Simulation summary

* AgZrO(PO₄) [C2/c]: r2SCAN + SOC r2SCAN gap with the coupling 3.39 eV
* Sc4PtAg2In [R-3m]: DFT-r2SCAN electrons per atom (filled shells, In 5s) 1.3, band centre from the Fermi level (filled shells, In 5s) -6.05 eV, electrons per atom (filled shells, In 5p) 3.0, band centre from the Fermi level (filled shells, In 5p) -2.31 eV
* CsSr(N₃)₃ [C2/c]: DFT-r2SCAN computed band gap 4.2 eV
* Sr2Sc [R-3m]: HISS (remark: without LO-TO splitting) top optical phonon 155 cm-1
* Cs₃HoF₆ [C2/m]: DFT-r2SCAN (remark: 4f levels left out) energy above hull 0.0 meV/atom, density 4.77 g/cm³
* Cr₅B₄ [P6/mmm]: DFT-r2SCAN energy of formation -0.3 eV/atom
* Mg₂Zn₂Sn [Cmmm]: DFT-r2SCAN field gradient's asymmetry (Sn) 0.15
* CsNaPH [P3m1], pressure: 3 GPa: PBEsol+D4 static permittivity 9
* Cu₂Co₃O₄ [Pc]: r2SCAN+U density 5.72 g/cm³, energy above competing phases 54 meV/atom
* Na₄CoPoO₆ [P2/c]: r2SCAN+U energy above hull 24 meV/atom, density 5.22 g/cm³, formation energy with spin-orbit coupling -1.481 eV/atom
* BaMg₂Sb₂ [P-3m1]: r2SCAN+rVV10 and r2SCAN electron Frohlich coupling 0.775, electron polaron binding 17 meV, electron polaron mass 0.41 m_e, hole Frohlich coupling 0.718, hole polaron binding 16 meV, hole polaron mass 0.48 m_e
* CaLa₂InN [P4/mmm]: r2SCAN+rVV10 field gradient Vzz (Ca) -5.90 ×10²¹ V/m², field gradient's asymmetry (Ca) 0.00, quadrupole coupling size (Ca) 5.82 MHz, highest NQR line (Ca) 1.25 MHz, field gradient Vzz (La) -24.4 ×10²¹ V/m², field gradient's asymmetry (La) 0.18
* Mg₁₀Ni₃O₁₆ [Pmmn]: DFT-HSE06 computed band gap 2.8 eV
* PtAg5 [Cm]: DFT-r2SCAN bulk modulus 124 GPa
* Sc₂Co₃Ir [R-3m]: PBEsol+DMFT largest lasting moment of a d shell in the paramagnet 0.306 μB, largest instantaneous moment of a d shell 1.485 μB, mass enhancement of the quasiparticles 1.452
* Na2CaMnAl2(PO4)2(OH)2F4 [P-1]: DFT-HSE06 computed band gap 6.0 eV